* Zr3N4 in Pnma, O incorporated on the N sublattice (ON), site 4c at 0.01 0.25 0.77: HSE06 (remark: further charges may be stable) transition level ε(+1/0) measured from the VBM 1.98 eV, transition level ε(+1/0) measured down from the CBM 0.00 eV